First-principles data

Within vdW-DF-cx, CoLa2CaO6 [No. 148] (remark: doubtful: it includes the strain energy of another functional's geometry) is found to have an energy of formation of -2.83 eV/atom.

C8H12CaN2O8 [P21/c] was studied in r²SCAN+rVV10, where its elastic constant (C46) equals -1.5 GPa.

Within r²SCAN+rVV10, Bi2Sr2Se5 [No. 164] (for T = 300 K) is found to have a median free path (heat carriers) of 15 nm, a median speed (heat carriers) of 1.5 km/s and a median lifetime (heat carriers) of 10 ps.

BaFe2P4O14 [No. 2] was studied in r²SCAN+U, where its elastic constant (C11) equals 143 GPa, its elastic constant (C12) equals 40.1 GPa, its elastic constant (C13) equals 18.0 GPa, its elastic constant (C22) equals 150 GPa, its elastic constant (C23) equals 13.9 GPa and its elastic constant (C33) equals 97.6 GPa.

Within DFT (r2SCAN), Y2Au4CdIn [P4/mmm] is found to have a states at Fermi level with spin-orbit coupling of 0.41 per eV per atom.

Within DFT (r2SCAN), the (10-2) surface of CuZn2IrO6 [P21/c] (ending in half a plane of Cu over O) is found to have a moment within spheres of topmost atoms (Ir) of 0.73 μB.

Within DFT (r2SCAN), cobalt distannide [No. 12] is found to have a sizes of spin moments (with spin-orbit coupling, Co) of 1.11 μB and a net spin moment (with spin-orbit coupling) of 0.88 μB per formula unit.

BaRh(BO3)2 [R-3] was studied in r²SCAN shifted to the HSE06 gap, where its calculated onset above band gap equals 0.12 eV, its onset of direct absorption at 10 per μm equals 2.63 eV, its direct absorption at 589 nm equals 6.3 per μm and its efficiency of an ideal solar cell 0.5 μm thick by direct absorption equals 25.5 %.